* cubic Li₆PO₅I in #216: PBEsol hole effective mass (harmonic mean over directions) 3.052 m_0
* cubic intermetallic MgRh₂Ga in #225: r2SCAN plasma energy ħω_p 6.08 eV, rms band velocity at the Fermi level 8.46 ×10⁵ m/s, bulk resistivity × electron mean free path 11.5 ×10⁻¹⁶ Ω m²
* orthorhombic Zr₄N (zirconium nitride) in #64, neutral N monovacancy (V_N): r2SCAN vacancy formation energy of the most electronegative element 4.31 eV, change in total supercell magnetisation on introducing a vacancy 0.00 μ_B
* A-type Tb₂O₃: r2SCAN Pugh's ductility index (B/G) 2.87, longitudinal wave velocity 5.06 km/s, sound velocity vT (shear mode) 2.47 km/s, average sound velocity 2.77 km/s, θD 344 K, κ_min 0.97 W/m·K
* tetragonal intermetallic V₃Cr₂Mn in #123: r2SCAN nearest-neighbour V–Cr distance 2.54 Å, nearest-neighbour V–Mn distance 2.55 Å
* monoclinic Pb₂Sn₂TeS₂Se in #8: EV93 (remark: doubtful) average electron effective mass 0.17 m_0
* orthorhombic RbTl₃O₅ (rubidium thallium oxide) in #62: r2SCAN magnetization M 0.00 μB/atom
* Fe(110)/Ta₂C(01−11) stack: r2SCAN+rVV10 interfacial cleavage energy 4.17 J m⁻², adhesion work (no more than twice the surface energy of the metal) 4.17 J m⁻², contact angle 62.0 deg, interfacial distance 2.05 Å
* trigonal K₃Cu₂MgCl₉ (potassium copper magnesium chloride) in #164: r2SCAN electron mass m* in the basal (ab) plane 0.87 m_0, effective mass of electrons along the crystallographic c axis 1.3 m_0
* rhombohedral intermetallic La₃Pd₈Cu in #160: r2SCAN partial DOS of La 5d states at EF per eV and La atom 0.43, partial DOS of La 4f states at EF per eV and La atom 0.039, partial DOS of Pd 4d states at EF per eV and Pd atom 0.13, partial DOS of Cu 3d states at EF per eV and Cu atom 0.042
* tetragonal intermetallic VFeZn in #107: r2SCAN D(EF) 0.69 per eV per atom
* Y/AlN(10-10) stack: r2SCAN interface energy per unit area 0.91 J m⁻²
* tetragonal RbTl₂Ni₂F₇ (rubidium thallium nickel fluoride) in #139: r2SCAN+U electron mass m* in the basal (ab) plane 0.72 m_0, effective mass of electrons along the crystallographic c axis 26 m_0
* L10 PtZn in P4/mmm: r2SCAN plasma energy ħω_p 7.58 eV, rms band velocity at the Fermi level 12.2 ×10⁵ m/s, bulk resistivity × electron mean free path 10.7 ×10⁻¹⁶ Ω m², min. plasma freq. 6.82 eV, highest plasma frequency ωp in any direction 8.92 eV, ρλ along the most favorable axis 8.02 ×10⁻¹⁶ Ω m²
* AuAg4 in I4/m, at 5 GPa: EAM (force field) mean atomic volume 16.2 A^3/atom
* tetragonal intermetallic Ca₂Rh₃CuSn₄ in #115: r2SCAN bare Drude plasma energy 4.36 eV, lowest of the three principal unscreened plasma energies 3.14 eV, first (lowest) plasmon energy 12.34 eV, plasmonic figure of merit −ε′/ε″ at 633 nm 0.70, solar-weighted absorptance of an optically thick sample 34 %, visible light transmittance of a 10 nm film 43 %